Calculated properties

crystal  symmetry  method  volume of the unit cell (12 atoms) [Å³]  volume per atom [Å³]
trigonal BaMg₂IrH₈  P3̄m1, #164  r2SCAN  134.5  11.21